DFT results

formula	symmetry	functional	remark	result
YKAs₂O₇	No. 5	r2SCAN+rVV10	-	formation energy -2.19 eV/atom
2H-LiNbS2	P63/mmc	r2SCAN, of the electrons alone	-	refractive index 3.403
Na₃CoB₂O₆	No. 2	PBEsol	-	net magnetic moment 0.00 μB/atom
Sn₂Cu₃Ni₃	No. 187	PBEsol	without LO-TO splitting	highest zone-center phonon frequency 251 cm-1